Calculated properties

rhombohedral Th4C3N [R-3m]; r2SCAN meta-GGA; unit cell volume (hexagonal axes): 455.5 Å³; number of atoms in the cell: 24